DFT-HSE06 predicts that Ru2NiAl3 (space group P4/mmm) has a unit cell volume (6 atoms) of 76.58 Å³.
PBE+D3(BJ) predicts that the cesium sodium sulfide CsNaS (space group P4/nmm) has a unit cell volume (6 atoms) of 176.3 Å³.
PET-OMat-S (machine-learned potential) predicts that the lanthanum platinum sulfide La2PtS (space group R-3m) has a unit cell volume (hexagonal axes) of 326.4 Å³, a number of formula units Z of 3 and a volume per atom of 27.20 Å³.
DFT-HSE06 predicts that Bi2Se3 (space group R-3c) has a unit cell volume (hexagonal axes, Z = 6) of 939.7 Å³ and a volume per atom of 31.32 Å³.
MACE-MPA-0 (machine-learned potential) predicts that Pt2IrNiSi4 (space group Pm) has a unit cell volume (Z = 1) of 114.6 Å³.
DFT-r2SCAN gives Ir3ZnB2 (space group I-4m2) a unit cell volume of 141.4 Å³ and a number of formula units Z of 2.
PET-OMat-S (machine-learned potential) predicts that HfSnGe3SiN8 (space group Pm) has a unit cell volume of 191.1 Å³ and a number of atoms in the cell of 14.
PW91 gives In2AlP2Sb (space group I-4m2) a unit cell volume (Z = 2) of 329.8 Å³ and a volume per atom of 27.48 Å³.
DFT-r2SCAN predicts that Fe7Al4Ge6 (space group Im-3m) has a unit cell volume (34 atoms) of 456.3 Å³.
DFT-r2SCAN gives the potassium cadmium telluride K6CdTe4 (space group P63mc) a unit cell volume (Z = 2) of 893.2 Å³.
DFT-r2SCAN gives the lithium cadmium zinc antimonide Li2CdZnSb2 (space group R3m) a unit cell volume (hexagonal axes) of 415.3 Å³ and a number of atoms in the cell of 18.
PET-OMat-S (machine-learned potential) gives Sc4SbTe3S (space group Cm) a unit cell volume (Z = 2) of 471.3 Å³ and a volume per atom of 26.18 Å³.